Simulation summary

Compound	Symmetry	System	Theory	Result
LiPmS2	R-3m, rhombohedral	-	r2SCAN meta-GGA	average QTAIM atomic volume of Li 4.1 Å3; average QTAIM atomic volume of Pm 18.0 Å3; average QTAIM atomic volume of S 32.6 Å3
Hg4Ga2Te6IBr	Cm	-	r2SCAN+rVV10	formation energy from the elements -0.3 eV per atom
GePb2Te3	P-3m1, trigonal	-	DFT (PBEsol)	V/N 31 Å³ per atom
orthorhombic Cr3C(010) covered by cubic LaZn(111)	-	-	r2SCAN+rVV10	ideal work of separation 3.77 J/m^2; shortest film–substrate distance 2.40 Å; contact potential difference Φ(film) − Φ(substrate) -1.14 eV
C20H20CoN6O10	P-1	-	r2SCAN+rVV10	Bader partial charge averaged over Co sites 1.42 e; Bader partial charge averaged over C sites 0.38 e; Bader partial charge averaged over O sites -0.96 e; Bader partial charge averaged over N sites -0.77 e; Bader partial charge averaged over H sites 0.26 e
CaPt4B	P6/mmm	-	r2SCAN meta-GGA	product of resistivity and electron mean free path along the least favourable axis 16.9 ×10⁻¹⁶ Ω m²
CdSnAsP	Cc, monoclinic	T/K = 600	r2SCAN+rVV10	grain-interior phonon thermal conductivity parallel to a at 100 nm grain size 2.1 W/(m K); intragrain lattice thermal conductivity along b for a grain size of 100 nm 2.1 W/(m K); κ_L along c in a single 100 nm grain 2.1 W/(m K)
SrGa2Se2S2	Cccm, orthorhombic	T/K = 300	r2SCAN+rVV10	κ_L 3.1 W/(m K); lattice thermal conductivity κ_pure of isotopically pure material 3.2 W/(m K); κ_lat (grain size 100 nm) 2.1 W/(m K); lattice thermal diffusivity 2.0 mm²/s; ρc_v 1.54 MJ/(m³ K); heat-capacity-weighted anharmonic linewidth (% of frequency) 1.7